DFT results

| formula | symmetry | theory | result |
|---|---|---|---|
| Hf2CuSb3 | P-4m2 | DFT-HSE06 | computed band gap with spin-orbit coupling 0.00 eV |
| CrSnRuO6 | P4_2nm | r²SCAN+U | energy of formation -1.75 eV/atom |
| V2Sn3Te10 | C2/m | r²SCAN+D3(BJ) | energy of formation -0.24 eV/atom |
| Ni7Ge2Si | I4/mmm | DFT-r2SCAN | resistivity times mean free path along worst axis 13.8 ×10⁻¹⁶ Ω m² |
| cesium hexahydroperoxostannate | P-3 | r²SCAN+rVV10 | field gradient Vzz (Cs) 1.06 ×10²¹ V/m²; field gradient's asymmetry (Cs) 0.00; quadrupole coupling size (Cs) 0.088 MHz; highest NQR line (Cs) 0.019 MHz; field gradient Vzz (Sn) -0.68 ×10²¹ V/m²; field gradient's asymmetry (Sn) 0.00 |
| Ta2Pt | I4/mcm | EAM (force field) | shear modulus (Hill average) 59.75 GPa; Young's modulus (Hill average) 162.7 GPa; elastic constant C11 270.4 GPa; elastic constant C12 195.4 GPa; elastic constant C13 147.0 GPa; elastic constant C33 249.4 GPa |
| β-tungsten monoboride | Cmcm | DFT-PBEsol | density of states within about 0.4 eV of the Fermi level 0.379 states/eV per atom |
| Hf3Ir5B2 | P4/mbm | DFT-r2SCAN | mean Bader basin volume (Hf) 11.8 Å³; mean Bader basin volume (Ir) 18.8 Å³; mean Bader basin volume (B) 7.3 Å³ |